| compound | symmetry | theory | result |
|---|---|---|---|
| Ti$_5$Cd$_2$C$_3$ | R-3m | GGA-PBEsol | unit cell volume (hexagonal axes, 30 atoms) 408.9 Å³ |
| Pt$_5$S$_4$ | P2$_1$/c | r²SCAN | conventional cell volume (Z = 2) 303.5 Å³ |
| Cu2ZnTiS2Se2 | P1, triclinic | GGA-PBEsol | cell volume (8 atoms) 158.9 Å³ |
| PdPtCo$_2$O$_4$ | C2/m | LDA | cell volume (16 atoms) 156.8 Å³ |